We ran PBE+D3(BJ) on hexagonal LaCl3 [P63/m] and found that its unit-cell volume (Z = 2) is 208.3 Å³ and its volume per atom is 26.04 Å³.

When 3R-CuInO2 is calculated with optB88-vdW, the unit-cell volume (hexagonal axes, 12 atoms) is 168.7 Å³.

When Ti5C4O [Immm] is calculated with PBEsol, the unit-cell volume (Z = 2) is 196.7 Å³.

When Mg4SeTe3 [Pmm2] is calculated with PBEsol, the unit-cell volume is 251.3 Å³ and the number of formula units Z is 1.

We ran r²SCAN on ZnBe3O4 [P-43m] and found that its unit-cell volume is 64.32 Å³ and its number of atoms in the cell is 8.

We ran r²SCAN+rVV10 on CoCs2S4Ti [Fddd] and found that its unit-cell volume (Z = 8) is 1912 Å³ and its volume per atom is 29.88 Å³.

We ran r²SCAN on PbSe5Sr4 [I4/mmm] and found that its unit-cell volume is 613.5 Å³ and its number of formula units Z is 2.

When BiInO4 [P2/c] is calculated with LDA, the unit-cell volume (Z = 2) is 154.8 Å³.

We ran PBEsol on Ni4Sb2Y [P42/mnm] and found that its unit-cell volume (14 atoms) is 220.2 Å³.

We ran optB86b-vdW on AsCuSe [P-3m1] and found that its unit-cell volume (6 atoms) is 131.1 Å³ and its volume per atom is 21.84 Å³.

We ran r²SCAN+rVV10 on ε-Cu3Sn [Pmmn] and found that its unit-cell volume is 110.6 Å³ and its number of atoms in the cell is 8.

When Hg2SeTe [Pmmm] is calculated with PBE, the unit-cell volume is 106.9 Å³ and the number of atoms in the cell is 4.

We ran r²SCAN on AgC3Zn5 [P3] and found that its unit-cell volume (Z = 8) is 964.1 Å³.

When ZrTi5C3 [C2/m] is calculated with PBEsol, the unit-cell volume is 487.1 Å³, the number of formula units Z is 4 and the volume per atom is 13.53 Å³.

We ran r²SCAN+D3(BJ) on O5V2 [P21/c] and found that its unit-cell volume is 199.8 Å³ and its number of formula units Z is 2.

We ran r²SCAN+U+rVV10 on Cl8Mn2PuRb [R32] and found that its unit-cell volume (hexagonal axes, Z = 3) is 1012 Å³.